When CaNbPd6 in P4/mmm is calculated with r2SCAN, the lightness (L*) is 82, the colour parameter a* is 0.00, the CIE b* is 5 and the C*ab is 5.
When rhombohedral Hf2CBi2 in R-3m is calculated with r2SCAN+rVV10, the lightness (L*) is 79, the colour parameter a* is 1, the CIE b* is 2 and the C*ab is 2.
We ran r2SCAN+rVV10 on Sr2ZnAs in Amm2 and found that its lightness (L*) is 70, its colour parameter a* is -4, its CIE b* is 7 and its C*ab is 8.
We ran r2SCAN+rVV10 on monoclinic Bi2PtPdBa in P2_1/m and found that its lightness (L*) is 71, its colour parameter a* is 6, its CIE b* is 5 and its C*ab is 8.